DFT results

## Ag2Al3 in P1
r2SCAN results
colour parameter L*: 90
CIE 1976 a* coordinate: 1
color parameter b*: 1
chroma in the CIE L*a*b* colour space: 2

## Zr2FeGa3 in Cm
r2SCAN results
E_f: -0.49 eV atom⁻¹